Calculated properties

Within the RPA on a reaction (on r2SCAN's orbitals, with some energies from r2SCAN), KIn5S8 (potassium indium sulfide) in No. 12 (reaction: uptake_O2) (remark: with the correction of another form of a product) is found to have an energy released by reactive uptake of O2 in the random-phase approximation of 4.39 eV per molecule.